Calculated properties

## Al₃Ag₅ in #42
DFT (r2SCAN) results
electrons per atom (filled shells, Ag 4d): 9.8
band centre from the Fermi level (filled shells, Ag 4d): -5.47 eV
electrons per atom (filled shells, Al 3p): 2.5
band centre from the Fermi level (filled shells, Al 3p): -3.93 eV

## CuPtIrMg₃Y₃ in #174
DFT (r2SCAN) results
electrons per atom (filled shells, Y 4d): 2.3
band centre from the Fermi level (filled shells, Y 4d): -2.32 eV
electrons per atom (filled shells, Ir 5d): 8.3
band centre from the Fermi level (filled shells, Ir 5d): -2.53 eV
electrons per atom (filled shells, Pt 5d): 9.2
band centre from the Fermi level (filled shells, Pt 5d): -3.47 eV

## VCoNiGa in I-4m2
DFT (r2SCAN) results
electrons per atom (filled shells, V 3d): 4.0
band centre from the Fermi level (filled shells, V 3d): -2.30 eV
electrons per atom (filled shells, Co 3d): 7.8
band centre from the Fermi level (filled shells, Co 3d): -2.69 eV
electrons per atom (filled shells, Ni 3d): 8.8
band centre from the Fermi level (filled shells, Ni 3d): -2.99 eV

## Sc₂Rb₂Sb₂S in #139
r2SCAN+rVV10 results
electrons per atom (filled shells, Rb 4p): 6.0
band centre from the Fermi level (filled shells, Rb 4p): -12.11 eV
electrons per atom (filled shells, Sc 3d): 1.7
band centre from the Fermi level (filled shells, Sc 3d): -2.71 eV
electrons per atom (filled shells, Sb 5s): 1.7
band centre from the Fermi level (filled shells, Sb 5s): -8.59 eV

## ZnTi₃C in #12
DFT (r2SCAN) results
electrons per atom (filled shells, Ti 3d): 2.9
band centre from the Fermi level (filled shells, Ti 3d): -1.65 eV
electrons per atom (filled shells, Zn 3d): 9.9
band centre from the Fermi level (filled shells, Zn 3d): -7.09 eV
electrons per atom (filled shells, C 2p): 3.4
band centre from the Fermi level (filled shells, C 2p): -3.44 eV

## Zn₂La in #189
DFT (r2SCAN) results
electrons per atom (filled shells, La 5d): 2.9
band centre from the Fermi level (filled shells, La 5d): -1.69 eV
electrons per atom (filled shells, La 4f): 0.2
band centre from the Fermi level (filled shells, La 4f): -1.02 eV
electrons per atom (filled shells, Zn 3d): 9.9
band centre from the Fermi level (filled shells, Zn 3d): -7.20 eV

## Cu₈NiCa₃ in #166
DFT (r2SCAN) results
electrons per atom (filled shells, Ni 3d): 9.1
band centre from the Fermi level (filled shells, Ni 3d): -1.49 eV
electrons per atom (filled shells, Cu 3d): 9.8
band centre from the Fermi level (filled shells, Cu 3d): -3.13 eV

## InRh₄La₂Sb₃ in #115
DFT (r2SCAN) results
electrons per atom (filled shells, La 5d): 2.1
band centre from the Fermi level (filled shells, La 5d): -2.42 eV
electrons per atom (filled shells, La 4f): 0.2
band centre from the Fermi level (filled shells, La 4f): -1.78 eV
electrons per atom (filled shells, Rh 4d): 8.5
band centre from the Fermi level (filled shells, Rh 4d): -2.54 eV